Computed values

formula & symmetry & functional & remark & result \\
\hline
hexagonal CdSe & - & PBEsol & - & volume of the conventional unit cell (4 atoms) 113.0 Å³ \\
Y5AsSb4 & I4/mmm & r2SCAN & - & conventional cell volume 578.2 Å³; number of formula units Z 2; volume per atom 28.91 Å³ \\
TiNi3Sb4 & No. 164 & r2SCAN+rVV10 & - & conventional cell volume 144.2 Å³; number of atoms in the cell 8 \\
BSF & No. 160 & PET-MAD-S 1.6+D3(BJ) (machine-learned potential) & - & unit cell volume (hexagonal axes, Z = 3) 122.5 Å³; volume per atom 13.62 Å³ \\
SrZnO2 & No. 166 & HSE06 & - & cell volume (hexagonal axes) 228.5 Å³; number of formula units Z 3; volume per atom 19.04 Å³ \\
CoRuAl2 & No. 123 & PBE & - & conventional cell volume 50.64 Å³; number of formula units Z 1; volume per atom 12.66 Å³ \\
Pd(SO4)2 & C2/m & r2SCAN+rVV10 & - & cell volume V 280.3 Å³; number of formula units Z 2; volume per atom 12.74 Å³ \\
FePtNi & No. 156 & PW91 & - & cell volume 39.60 Å³; number of atoms in the cell 3; volume per atom 13.20 Å³ \\
VReS4 & No. 187 & PBE+D3(BJ) & - & cell volume (6 atoms) 97.00 Å³ \\
Ho3Hg & No. 194 & r2SCAN & - & conventional cell volume (8 atoms) 215.1 Å³; volume per atom 26.89 Å³ \\
GdRhIn5 & No. 123 & r2SCAN & - & cell volume V (Z = 1) 160.7 Å³ \\
SnS2 & No. 137 & PBE+D3(BJ) & - & conventional cell volume (6 atoms) 152.6 Å³; volume per atom 25.43 Å³ \\
BaAu3Cu2 & No. 191 & HSEsol & doubtful: it relaxed to a cell whose proportions differ from the given one's by over 8% & volume of the conventional unit cell (Z = 1) 115.7 Å³ \\
CaZrTi2O7 & No. 2 & r2SCAN & - & unit-cell volume 507.3 Å³; number of atoms in the cell 44 \\
YSc2In3Se6 & No. 12 & SevenNet-0 (machine-learned potential) & - & unit cell volume (Z = 2) 650.4 Å³; volume per atom 27.10 Å³ \\
B4Sb3As & No. 215 & PET-OMAD-S (machine-learned potential) & - & volume of the unit cell 133.7 Å³; number of atoms in the cell 8 \\
Ga5As4P & No. 44 & HSEsol & - & unit cell volume (20 atoms) 435.8 Å³ \\
CdMg3ZnO5 & No. 1 & PBEsol & - & volume of the conventional unit cell (10 atoms) 126.3 Å³ \\
Mg2YPd4Al & No. 166 & PBEsol & - & cell volume (hexagonal axes) 397.8 Å³; number of formula units Z 3 \\
NdPt2Si2 & No. 129 & r2SCAN & - & cell volume V 177.7 Å³; number of atoms in the cell 10; volume per atom 17.77 Å³ \\
Pd6Te & No. 166 & r2SCAN & - & unit-cell volume (hexagonal axes, Z = 3) 333.9 Å³ \\
YPdAu4 & No. 160 & r2SCAN & - & unit cell volume (hexagonal axes) 340.9 Å³; number of formula units Z 3 \\
Pt4Ni & I4/m & r2SCAN & - & volume of the unit cell 145.5 Å³; number of atoms in the cell 10; volume per atom 14.55 Å³ \\
KCuH2 & No. 122 & r2SCAN & - & unit cell volume (Z = 4) 213.3 Å³ \\